Simulation summary

According to HSE06 with spin–orbit coupling, p-type carriers in Cu4CdZnSn2S8 (No. 111) has a peak thermoelectric power factor per relaxation time at room temperature of 17 ×10¹⁰ W/(m K² s), a peak thermoelectric power factor per relaxation time at 600 K of 38 ×10¹⁰ W/(m K² s) and a peak thermoelectric power factor per relaxation time at 900 K of 61 ×10¹⁰ W/(m K² s).

According to r2SCAN with spin–orbit coupling, electrons in the conduction band of lead zirconate (PbZrO3) (No. 62) has a peak thermoelectric power factor per relaxation time at room temperature of 5.7 ×10¹⁰ W/(m K² s), a peak thermoelectric power factor per relaxation time at 600 K of 19 ×10¹⁰ W/(m K² s) and a peak thermoelectric power factor per relaxation time at 900 K of 34 ×10¹⁰ W/(m K² s).

At the HSE06 with spin–orbit coupling level, p-type carriers in BaTl2 (No. 194) shows a peak thermoelectric power factor per relaxation time at room temperature of 2.2 ×10¹⁰ W/(m K² s), a peak thermoelectric power factor per relaxation time at 600 K of 4.3 ×10¹⁰ W/(m K² s) and a peak thermoelectric power factor per relaxation time at 900 K of 4.1 ×10¹⁰ W/(m K² s).

At the HSE06 with spin–orbit coupling level, electrons in the conduction band of Sr2SiS4 (No. 11) shows a maximum PF/τ at 600 K with a Seebeck coefficient of at least 100 μV/K in magnitude of 13 ×10¹⁰ W/(m K² s).

According to r2SCAN with spin–orbit coupling, p-type carriers in Mg2Rh5GeB2 (No. 127) (remark: The undoped crystal's own electrons and holes change the coefficient by 10 μV/K or more up to 10²⁰ per cm³ at 300 K, up to 10²⁰ at 600 K and up to 10²¹ at 900 K, and the second set's often at heavier doping and lower temperature too. Those values hang on the overlap, and on giving electrons and holes the same relaxation time. r2SCAN can close a real gap) has a peak thermoelectric power factor per relaxation time at room temperature of 7.3 ×10¹⁰ W/(m K² s), a peak thermoelectric power factor per relaxation time at 600 K of 13 ×10¹⁰ W/(m K² s) and a peak thermoelectric power factor per relaxation time at 900 K of 18 ×10¹⁰ W/(m K² s).

At the r2SCAN with spin–orbit coupling level, electrons in BiScSe3 (R3m) (remark: The undoped crystal's own electrons and holes change the coefficient by 10 μV/K or more up to 10¹⁸ per cm³ at 600 K and up to 10¹⁹ at 900 K, and the second set's often at heavier doping and lower temperature too. Those values hang on the gap, and on giving electrons and holes the same relaxation time. r2SCAN usually makes a gap too narrow. HSE06 gives these bands a gap of 0.65 eV) shows a peak thermoelectric power factor per relaxation time at room temperature of 2.7 ×10¹⁰ W/(m K² s), a peak thermoelectric power factor per relaxation time at 600 K of 7.9 ×10¹⁰ W/(m K² s) and a peak thermoelectric power factor per relaxation time at 900 K of 13 ×10¹⁰ W/(m K² s).

According to r2SCAN with spin–orbit coupling, p-type carriers in Ca3InAs2N (No. 71) (remark: The undoped crystal's own electrons and holes change the coefficient by 10 μV/K or more up to 10¹⁹ per cm³ at 300 K, up to 10²⁰ at 600 K and up to 10²⁰ at 900 K, and the second set's often at heavier doping and lower temperature too. Those values, of which some even have their sign reversed, hang on the gap, and on giving electrons and holes the same relaxation time. r2SCAN usually makes a gap too narrow. HSE06 gives these bands a gap of 0.02 eV) has a peak thermoelectric power factor per relaxation time at room temperature of 6.0 ×10¹⁰ W/(m K² s), a peak thermoelectric power factor per relaxation time at 600 K of 20 ×10¹⁰ W/(m K² s) and a peak thermoelectric power factor per relaxation time at 900 K of 35 ×10¹⁰ W/(m K² s).

According to r2SCAN with spin–orbit coupling, p-type carriers in actinium oxychloride (AcOCl) (No. 129) has a peak thermoelectric power factor per relaxation time at room temperature of 39 ×10¹⁰ W/(m K² s), a peak thermoelectric power factor per relaxation time at 600 K of 46 ×10¹⁰ W/(m K² s) and a peak thermoelectric power factor per relaxation time at 900 K of 47 ×10¹⁰ W/(m K² s).